crystal & symmetry & system & method & remark & avg. interatomic distance for bonded Ga–O pairs [Å] & avg. interatomic distance for bonded As–O pairs [Å] \\
\hline
(Ga$_{0.625}$As$_{0.375}$)$_2$O$_3$ & #12 & random-alloy phase & r2SCAN meta-GGA & The cell didn't keep the structure that is given, since its atoms moved up to 1.5 Å from their sites, so its values are those of a distorted form & 2.04 & 2.21 \\